Simulation summary

Compound; Symmetry; Case; Functional; Remark; Calculated band-gap energy [eV]; experiment
RbPCl6; C2/c, #15; -; r2SCAN+rVV10; -; 2.3; -
BP; Fm-3m; -; DFT-HSE06; -; 0.0; BP (zinc blende, F-43m): band gap = 2.0 eV
LaMgNi2Ga2; P-3m1, #164; -; DFT-HSE06; -; 0.0; -
Cd3Al3Sb3SO2; Cm, #8; -; DFT-HSE06; -; 0.0; -
ordered chalcopyrite ZnSnP2; -; (001) in-plane biaxial strain of +1%; B3LYP; -; 1.8; unstrained ZnSnP2 (I-42d): band gap = 1.45 eV (298 K)
CaC2; I4/mmm, #139; -; GW (G0W0 from r2SCAN); -; 3.6; -
Sn2GePb7; R3m, #160; -; DFT-PBEsol; -; 0.0; -
Cr2S3Se; P3m1; at 2 GPa; DFT (LDA); doubtful: the gap is so narrow that the bands may be crossed or inverted; 0.1; -